Computed values

crystal, symmetry, functional, remark, result
PdAg3, #139, HSE06, -, volume of the conventional unit cell (Z = 2) 135.4 Å³
Co2Hf3Si2Ge, #36, PBEsol, -, cell volume V (Z = 4) 481.5 Å³; volume per atom 15.05 Å³
MnNF, #31, MACE-MPA-0 (machine-learned potential), -, conventional cell volume 70.68 Å³; number of atoms in the cell 6; volume per atom 11.78 Å³
Mn6Ti4Zr5Hf, #38, PBE, -, volume of the unit cell 536.3 Å³; number of formula units Z 2
SiGe, #25, PET-MAD-S 1.6 (machine-learned potential), -, unit-cell volume 171.2 Å³; number of formula units Z 4
ordered Mg0.5Hg0.5Se0.25Te0.75, #42, r²SCAN, -, cell volume 1050 Å³; number of atoms in the cell 32; volume per atom 32.80 Å³
NiFe2Co, #65, EAM (force field), -, unit cell volume (8 atoms) 90.93 Å³; volume per atom 11.37 Å³
Eu2ON, #123, HSE06, -, unit cell volume (4 atoms) 64.56 Å³; volume per atom 16.14 Å³
Pt2SnVSe6, Pm, r2SCAN+rVV10, -, volume of the unit cell (Z = 3) 645.9 Å³; volume per atom 21.53 Å³
pyrite-type SnN2, -, r2SCAN-L, -, cell volume V (12 atoms) 133.1 Å³
NbLaC2, #194, r²SCAN, -, volume of the unit cell (Z = 2) 121.0 Å³
Re3BC, #63, r²SCAN, -, volume of the conventional unit cell (Z = 4) 222.4 Å³
Nb2Hf2B3, #12, PBEsol, -, unit cell volume 201.5 Å³; number of formula units Z 2; volume per atom 14.39 Å³
LiSc3Sb4, Pm-3m, r²SCAN, -, conventional cell volume (Z = 1) 201.9 Å³
TaSc4C3SBr, #160, r²SCAN, -, "cell volume (hexagonal axes, Z = 3) 444.0 Å³"
anticotunnite lithium sulfide, -, r²SCAN, -, unit cell volume 172.7 Å³; number of formula units Z 4
Rh7Cd, Fm-3m, N12, -, conventional cell volume 456.4 Å³; number of formula units Z 4
WNbS2Te2, #156, PBE+D3(BJ), -, unit cell volume (6 atoms) 128.6 Å³
AlNb6C4, #63, r²SCAN, -, volume of the conventional unit cell (Z = 4) 572.4 Å³
LaZnAs, P3m1, LDA, -, unit cell volume 64.48 Å³; number of atoms in the cell 3
Ir3Cr, #10, r²SCAN, not the ground state, cell volume V 55.60 Å³; number of atoms in the cell 4; volume per atom 13.90 Å³
TlAg2RbSe2, #51, PBEsol, -, unit cell volume 323.3 Å³; number of atoms in the cell 12; volume per atom 26.95 Å³
VHf15O32, #8, r²SCAN, -, cell volume 952.3 Å³; number of atoms in the cell 96
Mg2STe, #156, r²SCAN, -, unit cell volume 222.9 Å³; number of formula units Z 2